First-principles data

We ran r2SCAN+rVV10 on amorphous Al89La11 oxide (remark: a learned potential made the glass) and found that its vibrational entropy at room temperature is 1.73 k_B per atom and its zero-point vibrational energy is 86.9 meV atom⁻¹. When amorphous Si65Na30B5 oxide is calculated with r2SCAN+rVV10 (remark: a learned potential made the glass), the vibrational entropy at room temperature is 1.98 k_B per atom and the zero-point vibrational energy is 95.0 meV atom⁻¹. When amorphous Al32P23Si23B22 oxide is calculated with r2SCAN+rVV10 (remark: a learned potential made the glass), the vibrational entropy at room temperature is 1.70 k_B per atom and the zero-point vibrational energy is 107 meV atom⁻¹. When a-La-Nb-O (cation ratio La:Nb = 63:37) is calculated with r2SCAN+rVV10 (remark: a learned potential made the glass), the vibrational entropy at room temperature is 2.81 k_B per atom and the zero-point vibrational energy is 59.4 meV atom⁻¹.